Simulation summary

According to rVV10, In₃Te₄ (R-3m) has a unit cell volume (hexagonal axes) of 680.3 Å³, a number of atoms in the cell of 21 and a volume per atom of 32.39 Å³.